{"formula": "Th2Cu3K3S7", "sg": "Cmcm, orthorhombic", "xc": "r²SCAN+rVV10", "lattice constant a [Å]": 4.035, "lattice constant b [Å]": 13.953, "lattice constant c [Å]": 24.599}
{"formula": "β-MoB2", "sg": "R-3m, rhombohedral", "case": "vanadium replacing Mo, sublattice concentration 1/8", "xc": "r²SCAN", "lattice constant a [Å]": 3.004, "lattice constant c [Å]": 20.78, "mean distance from the doped site to its 10 nearest neighbours [Å]": 2.303, "change in volume per atom [%]": -1.060}